Hf8AsTe7Se32 [C2/m] was studied in vdW-DF-cx, where its magnetic moment equals 0.00 μB/formula unit.

Within PBEsol, Al3Fe [P63/mmc, No. 194] is found to have a magnetic moment of 0.00 μB/formula unit.

NaGaGeAs2 [R3m] was studied in r²SCAN+rVV10, where its magnetic moment equals 0.00 μB/formula unit.

Zn4TeSe2S [I-42m] was studied in r²SCAN+rVV10, where its magnetic moment equals 0.00 μB/formula unit.

CuBa [P63/mmc, No. 194] was studied in vdW-DF3-opt2, where its magnetic moment equals 0.00 μB/formula unit.

ReMoSe4 [P-6m2, No. 187] was studied in LDA, where its magnetic moment equals 0.23 μB/formula unit.

Ru8HgTl7O28 [R-3m, No. 166] was studied in r2SCAN (remark: the magnetic order is undecided), where its magnetic moment equals 0.12 μB/formula unit.

Within r²SCAN+U, FeLiF3 [Cc, No. 9] is found to have a magnetic moment of 0.00 μB/formula unit.

Within rev-vdW-DF2, PbCO3 [R3m, No. 160] is found to have a magnetic moment of 0.00 μB/formula unit.

Within r2SCAN, ZnKP [P213, No. 198] is found to have a magnetic moment of 0.00 μB/formula unit.

Within r²SCAN+rVV10, ScIn2S4 [C2/m] is found to have a magnetic moment of 0.00 μB/formula unit.

BiCa2F [P4/nmm, No. 129] was studied in r2SCAN, where its magnetic moment equals 0.00 μB/formula unit.

Sc4O [Cmce, No. 64] was studied in r2SCAN (remark: the magnetic order is undecided), where its magnetic moment equals 2.52 μB/formula unit.

Within r2SCAN, ZnMg6CuO8 [P4/mmm, No. 123] is found to have a magnetic moment of 1.00 μB/formula unit.

Re3B [Pnma, No. 62] was studied in PBE, where its magnetic moment equals 0.00 μB/formula unit.

Within r2SCAN, PtNp [Cmcm, No. 63] (remark: doubtful: the cells may be in different spin or electronic states, so their differences needn't come from the stated change; other calculations of this phase find no net moment) is found to have a magnetic moment of 3.92 μB/formula unit.

Ni3Al3Si4 [Im-3m] was studied in r2SCAN, where its magnetic moment equals 0.00 μB/formula unit.

Within r2SCAN, TiZn4Ge2SiN8 [P1, No. 1] is found to have a magnetic moment of 0.00 μB/formula unit.

V3Nb5S20 [Cm, No. 8] was studied in r²SCAN+rVV10, where its magnetic moment equals 0.00 μB/formula unit.

Within r²SCAN+U, CuGd3O6 [Cmc21, No. 36] (remark: the magnetic order is undecided) is found to have a magnetic moment of 19.0 μB/formula unit.

MoHCl2 [Cmcm, No. 63] was studied in r²SCAN+U+rVV10, where its magnetic moment equals 0.00 μB/formula unit.

Within r²SCAN+rVV10, Y5Si2Bi2 [Cmce, No. 64] is found to have a magnetic moment of 0.00 μB/formula unit.

Within PBEsol, Ba8Sr7NdBi8In8O48 [P1] (remark: 4f moments left out) is found to have a magnetic moment of 0.00 μB/formula unit.

Within r2SCAN, CuTe [F-43m, No. 216] is found to have a magnetic moment of 0.00 μB/formula unit.

Within r2SCAN, AlY3N4 [Pca21, No. 29] is found to have a magnetic moment of 0.00 μB/formula unit.

Within r²SCAN+rVV10, Pt4PrB [P6/mmm, No. 191] (remark: 4f moments left out) is found to have a magnetic moment of 0.00 μB/formula unit.

rock-salt HfN [Fm-3m] was studied in PBE, where its magnetic moment equals 0.00 μB/formula unit.

Within r2SCAN, V2Ba3O8 [R-3m, No. 166] is found to have a magnetic moment of 0.00 μB/formula unit.

Within PBE+U, CoY3O6 [Cmc21, No. 36] is found to have a magnetic moment of 4.0 μB/formula unit.

Cr2N [P-31m] was studied in PBE+U (remark: in its own antiferromagnetic order), where its magnetic moment equals 0.00 μB/formula unit.

Within rev-vdW-DF2, ZrMo3S6Te2 [P3m1] is found to have a magnetic moment of 0.01 μB/formula unit.

InAuO2 [R-3m, No. 166] was studied in r²SCAN+rVV10, where its magnetic moment equals 0.00 μB/formula unit.